First-principles data

According to r²SCAN+rVV10 with HSE06 band edges, a N_S center in monoclinic TiS3 (titanium trisulfide) (P21/m, monoclinic) (site 2e at 0.62 0.25 0.83, in the growth that favours it most) has a midgap formation energy of 2.52 eV. At the DFT (r2SCAN) level, BaSiTeO6 (P312) shows a maximum polar LO phonon wavenumber of 815 cm-1. According to r²SCAN+rVV10 with HSE06 band edges, a Si_Al center in tetragonal AgMg2AlSe4 (I-42m, tetragonal) (in the growth that favours it most) has a formation energy in the +1 charge state with the Fermi level at the valence band maximum of -0.68 eV and a formation energy in the -1 charge state with the Fermi level at the valence band maximum of 4.35 eV. According to DFT (r2SCAN), trigonal Sc3Ni8Sn (P3m1, trigonal) has an average Bader volume of Sc of 10.5 Å³, an average Bader volume of Ni of 13.8 Å³ and an average Bader volume of Sn of 18.8 Å³. According to DFT (r2SCAN), rhombohedral HgBe3S3Te (R3m, rhombohedral) has a D_calc of 4.878 g/cm3, a ⟨dNN⟩ of 2.217 Å, an a-axis lattice constant of 3.384 Å, a c lattice constant of 46.48 Å and a mean bond length between the Be site and its 4 nearest neighbours of 2.123 Å. According to DFT (r2SCAN), orthorhombic SrF2 (strontium fluoride) (Pnma, orthorhombic) has a hole effective mass along the b axis of 4.2 m₀, an effective hole mass along the crystallographic c axis of 4.6 m₀ and a mh* (∥ a) of 6.8 m₀. At the HSE06 + SOC level, mobile electrons in tetragonal YIn(PO4)2 (I-4m2, tetragonal) shows a thermopower at 600 K for a doping level of 1e+18 cm⁻³ of -504 μV/K, a thermopower at 600 K for a doping level of 1e+19 cm⁻³ of -308 μV/K and a thermopower at 600 K for a doping level of 1e+20 cm⁻³ of -133 μV/K. At the r²SCAN+rVV10 level, monoclinic C4H20I8N2O4Sb2 (P21/c, monoclinic) shows an average Bader charge of N of -1.13 e, an average Bader charge of H of 0.38 e, an average Bader charge of Sb of 1.04 e, an average Bader charge of C of 0.27 e, an average Bader charge of O of -1.22 e and an average Bader charge of I of -0.45 e. According to DFT (PBEsol), hexagonal Mo2VC (P63/mmc, hexagonal) has an E_f of 0.04 eV atom⁻¹. According to DFT (r2SCAN), the (31-2) surface of Bi2MgO4 (C2/m) (ending in Bi over O) has an energy of occupied surface states above the valence band maximum of 0.10 eV and a half the trace of the surface stress tensor (tensile positive) of 0.2 N/m. According to r²SCAN+rVV10 shifted to the HSE06 gap, C9H5N3 (P21/c) has a RI (long-wavelength limit) of 1.95, a clamped-ion dielectric permittivity ε(∞) of 3.82, a real part of the complex refractive index at 589 nm of 2.08, a birefringence in the long-wavelength limit of 0.646, a Δn(589 nm) of 0.798 and an Abbe number Vd of 8.7. According to DFT (PBEsol), tetragonal Ba4Pb2HfO8 (I4/mmm, tetragonal) has an E_f of -2.45 eV atom⁻¹.